Simulation summary

Cu5Sn (space group R32)
functional: DFT (PBEsol)
volume of the conventional unit cell (hexagonal axes, Z = 3): 233.2 Å³

KVOF$_3$ (space group Cmc2$_1$, #36)
functional: r2SCAN meta-GGA
volume of the conventional unit cell: 351.4 Å³
number of formula units Z: 4
volume per atom: 14.64 Å³

NiCuAl$_3$ (space group R3m, #160)
functional: r2SCAN meta-GGA
volume of the conventional unit cell (hexagonal axes): 201.0 Å³
number of atoms in the cell: 15
volume per atom: 13.40 Å³

Pb$_3$SnTe$_4$ (space group P4/mmm, #123)
functional: DFT (PBEsol)
volume of the conventional unit cell: 267.4 Å³
number of atoms in the cell: 8
volume per atom: 33.43 Å³

ScAlN$_2$ (space group P3m1, #156)
functional: DFT (PBEsol)
volume of the conventional unit cell: 49.06 Å³
number of formula units Z: 1
volume per atom: 12.27 Å³

PtNiTe$_2$ (space group R3m, #160)
functional: PBE+D3(BJ)
volume of the conventional unit cell (hexagonal axes, 12 atoms): 247.0 Å³

V$_2$MnCoAs$_2$ (space group R3m, #160)
functional: PET-OMat-S (machine-learned potential)
volume of the conventional unit cell (hexagonal axes): 254.1 Å³
number of formula units Z: 3

ScLuF$_6$ (space group P2/m, #10)
functional: LAK
volume of the conventional unit cell: 102.5 Å³
number of formula units Z: 1

CrAu$_3$ (space group I4/mmm, #139)
functional: DFT-LDA
volume of the conventional unit cell: 126.7 Å³
number of formula units Z: 2

Hg3BeS4 (space group Amm2)
functional: SOGGA11
volume of the conventional unit cell: 394.9 Å³
number of formula units Z: 2

Ta$_2$Nb$_2$VN$_5$ (space group P$\bar{6}$m2, #187)
functional: r2SCAN meta-GGA
volume of the conventional unit cell (10 atoms): 104.0 Å³

NbTi$_2$Al$_6$ (space group C222, #21)
functional: MACE-MPA-0 (machine-learned potential)
volume of the conventional unit cell (18 atoms): 304.0 Å³